Calculated properties

Compound  Symmetry  Functional  Result
Ti63Ga  Fmm2  DFT (r2SCAN)  total spin moment 0.00 μB/formula unit
TiTaC2  P63/mmc  DFT (r2SCAN)  net moment 0.00 μB/formula unit